Task: estimate the r2SCAN result for CsSc3Os2Sn [I4/mmm].
Answer: formation energy per atom -0.39 eV per atom

Q: What does r2SCAN+U give for MnSc2TiO6 [R3]?
A: The electron effective mass m* is 6.90 m₀.

Q: What does r2SCAN+rVV10 give for Sc3AsSe6 [P-1]?
A: The cell volume per atom is 24.5 Å3/atom.

Task: estimate the r2SCAN+SOC result for hole transport in hexagonal InN (remark: The undoped crystal's own electrons and holes change the coefficient by 10 μV/K or more up to 10¹⁹ per cm³ at 300 K, up to 10²⁰ at 600 K and up to 10²⁰ at 900 K, and the second set's often at heavier doping and lower temperature too. Those values, of which some even have their sign reversed, hang on the gap, and on giving electrons and holes the same relaxation time. r2SCAN usually makes a gap too narrow. HSE06 gives these bands a gap of 0.68 eV).
Answer: maximum power factor divided by relaxation time at 300 K 12 ×10¹⁰ W/(m K² s), maximum power factor divided by relaxation time at 600 K 34 ×10¹⁰ W/(m K² s) and maximum power factor divided by relaxation time at 900 K 57 ×10¹⁰ W/(m K² s)

Q: What does r2SCAN+U give for NiGeO3 [R-3]?
A: The maximum integrated spin magnetization within an atomic sphere is 1.70 μ_B.

Task: estimate the r2SCAN result for a neutral In vacancy in Zr2Co2In [P4/mbm] (In-rich) (remark: ends as Co on In's site beside a vacancy of Co).
Answer: formation energy without structural relaxation 3.44 eV and Δμ_tot 0.6 μ_B

Task: estimate the r2SCAN result for PdSiSe [Pca2_1].
Answer: nearest-neighbour bond length d(Si–Se) 2.35 Å and nearest-neighbour bond length d(Pd–Si) 2.39 Å

Task: estimate the r2SCAN result for La3Rh4Zn4 [Immm].
Answer: DOS at E_F 0.46 per eV per atom

Task: estimate the r2SCAN+U+rVV10 result for CsYMnCl6 [P312].
Answer: computed VBM–CBM gap 4.56 eV

Q: What does r2SCAN give for HfCuSi [Pnma]?
A: The principal EFG component V_zz at the Hf site is -9.26 ×10²¹ V/m², the η of the EFG at Hf is 0.71, the Hf quadrupolar coupling constant C_Q (absolute value) is 755 MHz, the highest ν_NQR(Hf) is 153 MHz, the principal EFG component V_zz at the Cu site is 1.64 ×10²¹ V/m² and the η of the EFG at Cu is 0.67.

Task: estimate the r2SCAN result for Lu4N2S3 [C2/m].
Answer: mean net atomic charge of Lu from Bader analysis 1.97 e, mean net atomic charge of N from Bader analysis -1.83 e and mean net atomic charge of S from Bader analysis -1.41 e

Q: What does r2SCAN with HSE06 band edges give for an Al dopant on a Zn site in Zn3InGaO6 [R3m] (site 3a at 0 0 0.12, in the growth that favours it most) (remark: further charges may be stable)?
A: The formation energy in the +1 charge state with the Fermi level at the valence band maximum is -2.46 eV.

Task: estimate the r2SCAN+rVV10 result for the (110) half-Heusler LiMgSb surface [F-43m].
Answer: E_surf 0.66 J m-2

Q: What does PBEsol give for double perovskite Ba2MgUO6 (+1% biaxial strain in the (111) plane)?
A: The cell volume per atom is 14.7 Å3/atom.

Q: What does r2SCAN+rVV10 give for Mg(H2SO4)2(HSO4)2 [P2_1/c]?
A: The principal EFG component V_zz at the Mg site is 0.46 ×10²¹ V/m², the η of the EFG at Mg is 0.80, the Mg quadrupolar coupling constant C_Q (absolute value) is 2.21 MHz and the highest ν_NQR(Mg) is 0.605 MHz.

Q: What does r2SCAN give for antifluorite Mg2C?
A: The ΔE(VB1–VB2) is 0.00 eV.

Q: What does r2SCAN give for BaAs [P-62m] (remark: without LO-TO splitting)?
A: The highest Γ-point phonon frequency is 243 cm^-1.

Task: estimate the HSE06 result for Cs7Np3O6Cl12 [I-43d].
Answer: computed single-spin-channel band gap 3.77 eV

Q: What does r2SCAN give for Sc4SbTe3 [I4/mmm]?
A: The ρ (I ∥ a) at 300 K is 32 uOhm cm and the resistivity ρ_c at T = 300 K is 70 uOhm cm.

Task: estimate the r2SCAN with HSE06 band edges result for a missing Nb atom in CuNbO3 [P2_1/c].
Answer: number of unpaired electrons (q = -4) 1 and number of unpaired electrons (q = -5) 0.00

Q: What does r2SCAN give for MgTi2Ir5B2 [P4/mbm]?
A: The B quadrupolar coupling constant C_Q (absolute value) is 0.359 MHz and the highest ν_NQR(B) is 0.191 MHz.

Task: estimate the r2SCAN+U result for RbKUF6 [P-31c].
Answer: convex hull distance ΔE_hull 93 meV atom⁻¹ and density 3.99 g/cm^3

Q: What does r2SCAN+U+rVV10 give for Tl4CrBr7 [C2/m]?
A: The Tl-6s N(E_F) per eV per Tl atom is 0.13, the Tl-6p N(E_F) per eV per Tl atom is 0.008, the Cr-3d N(E_F) per eV per Cr atom is 0.29 and the Br-4p N(E_F) per eV per Br atom is 0.15.

Task: estimate the r2SCAN+rVV10 result for Re(0001) on a TiN(110) substrate.
Answer: interfacial work of separation 4.03 J m-2, work of adhesion (limited to the metal's work of cohesion) 4.03 J m-2, contact angle 75 deg and equilibrium interfacial distance d_0 2.03 Å

Task: estimate the r2SCAN result for LiPr2OsO6 [P21/c] (at 300 K).
Answer: third-order anharmonic force in classically sampled thermal configurations as a percent of the harmonic force 16, Γ_4ph as a percentage of Γ_total for heat-carrying phonons 7 and 100 × κ_C/(κ_P + κ_C) 9

Q: What does r2SCAN give for ZrNiBi [F-43m]?
A: The Bader volume averaged over Zr sites is 16.1 Å^3, the Bader volume averaged over Ni sites is 16.1 Å^3 and the Bader volume averaged over Bi sites is 28.6 Å^3.

Task: estimate the r2SCAN with HSE06 band edges result for VIr3 on AlGaN2(000-1) (remark: this method failed its lab check).
Answer: Φ_Bn 2.33 eV and Φ_Bp 1.85 eV

Q: What does HSE06 give for Sr6Te3SeS2 [C2/m]?
A: The computed VBM–CBM gap is 2.44 eV.

Task: estimate the r2SCAN result for La2Cu4Zn5 [Fmmm] (remark: metallic, and in good metals electrons carry most of the heat).
Answer: bulk modulus divided by modulus of rigidity 2.30, longitudinal acoustic velocity 4.33 km/s, transverse sound velocity 2.27 km/s, average elastic wave velocity v_m 2.54 km/s, T_Debye 291 K and minimum lattice contribution to the thermal conductivity 0.73 W/m·K

Q: What does r2SCAN give for Ta2SnB [P6_3/mmc]?
A: The computed VBM–CBM gap is 0.00 eV.

Q: What does HSE06 give for F on O's site in Zn4P6ON12 [I-43m]?
A: The (-/+) transition level above the valence band is 3.28 eV and the (-/+) transition level below the conduction band is 1.36 eV.

Q: What does r2SCAN give for MgNb4Ir5 [P4/mmm]?
A: The computed E_g (with SOC) is 0.00 eV.